Sn4Ir (space group Ccce) by DFT (r2SCAN) → 450 nm reflectance 60 %, 550 nm reflectance 59 %, 633 nm reflectance 56 %, 650 nm reflectance 56 %
Ca2RhAl (space group R3m) by r2SCAN+rVV10 → 450 nm reflectance 53 %, 550 nm reflectance 50 %, 633 nm reflectance 52 %, 650 nm reflectance 52 %
Ac3GeSe2 (space group Immm) by r2SCAN+rVV10 → 450 nm reflectance 26 %, 550 nm reflectance 25 %, 633 nm reflectance 26 %, 650 nm reflectance 26 %
Zn10Au6Pt (space group P-31m) by DFT (r2SCAN) → 450 nm reflectance 68 %, 550 nm reflectance 72 %, 633 nm reflectance 75 %, 650 nm reflectance 75 %
Ni2BiTe3 (space group C2/m) by r2SCAN+rVV10 → 450 nm reflectance 56 %, 550 nm reflectance 61 %, 633 nm reflectance 61 %, 650 nm reflectance 62 %
Ga3AgSc4 (space group P4/mmm) by DFT (r2SCAN) → 450 nm reflectance 48 %, 550 nm reflectance 53 %, 633 nm reflectance 56 %, 650 nm reflectance 57 %
SrCaRu2Si2 (space group P4mm) by DFT (r2SCAN) → 450 nm reflectance 37 %, 550 nm reflectance 42 %, 633 nm reflectance 36 %, 650 nm reflectance 37 %
nickel(II) telluride (space group R3m) by DFT (r2SCAN) → 450 nm reflectance 46 %, 550 nm reflectance 57 %, 633 nm reflectance 62 %, 650 nm reflectance 63 %
La5CO4 (space group I4/m) by DFT (r2SCAN) → 450 nm reflectance 14 %, 550 nm reflectance 30 %, 633 nm reflectance 37 %, 650 nm reflectance 41 %
SnTe (space group P63/mmc) by r2SCAN+rVV10 → 450 nm reflectance 65 %, 550 nm reflectance 65 %, 633 nm reflectance 61 %, 650 nm reflectance 61 %
Ag4Te2SeS5 (space group Amm2) by r2SCAN+rVV10 → 450 nm reflectance 37 %, 550 nm reflectance 32 %, 633 nm reflectance 34 %, 650 nm reflectance 35 %
Nb3Mg5N8 (space group R-3m) by DFT (r2SCAN) → 450 nm reflectance 30 %, 550 nm reflectance 27 %, 633 nm reflectance 24 %, 650 nm reflectance 23 %